trigonal CPbSi (#164) | HSE12s | lowest zone-centre optic mode frequency (negative when imaginary): -27.70 1/cm
hexagonal Al3CrSi2Y3 (#189) | r²SCAN + SOC | magnetocrystalline anisotropy constant: 0.051 MJ/m³ | MCA energy: 0.057 meV per magnetic atom
TiNiRhPd (Pmmm) | r2SCAN | Pd 4d PDOS per atom integrated over occupied states: 9.2 | Pd 4d-band center vs. E_F (occupied states): -3.84 eV
monoclinic GdH8N4Rb (#15) | r2SCAN | electron effective mass: 0.49 mₑ